First-principles data

bilayer with BiTeBr on top of WSi2N4
functional: r²SCAN+rVV10
remark: unreliable, as it has next to no gap
binding energy: 13.95 meV/Å²
spacing: 3.356 Å
interface dipole: 0.074 eV

bilayer with ZrSeS on top of MoTeSe
functional: r²SCAN+rVV10
binding energy: 15.34 meV/Å²
spacing: 3.378 Å
interface dipole: 0.056 eV

bilayer with WTeS on top of WSSe
functional: r²SCAN+rVV10
binding energy: 18.00 meV/Å²
spacing: 3.454 Å
interface dipole: 0.077 eV

bilayer with PtSeTe on top of HfSe2
functional: r²SCAN+rVV10
remark: unreliable, as it has next to no gap
binding energy: 14.28 meV/Å²
spacing: 3.613 Å
interface dipole: -0.15 eV